Calculated properties

When Cd5HgS3Se3 (space group Cm) is calculated with TM (remark: doubtful: it includes the strain energy of another functional's geometry), the energy of mixing from Hg2SSe and Cd2SSe in the R3m structure is 4.497 meV/atom.